First-principles data

Within RPBE, the orthorhombic ZrIrZn(210) surface (space group Pnma, orthorhombic) (slab: large) is found to have an adsorption energy of atomic carbon at the GGA-RPBE level of 2.14 eV, an adsorption energy of atomic oxygen at the GGA-RPBE level of -0.95 eV and a difference in energy of adsorption (C minus O) at the GGA-RPBE level of 3.09 eV.